Q: What does r2SCAN meta-GGA give for tetragonal Rh₃CrTi₄ in P4/mmm?
A: The interband ε2 (0.5 eV) is 65, the interband ε2 (0.75 eV) is 47, the interband ε2 (1 eV) is 36, the interband ε2 (1.25 eV) is 31, the interband ε2 (1.5 eV) is 26 and the interband ε2 (2 eV) is 19.